Ca3S2Se in P-6m2 by PET-OMat-S (machine-learned potential) -> volume of the conventional unit cell 147.4 Å³, number of atoms in the cell 6
Mg2Zn4TeSSe4 in C2/m, No. 12 by HSE06 -> volume of the conventional unit cell (24 atoms) 477.9 Å³, volume per atom 19.91 Å³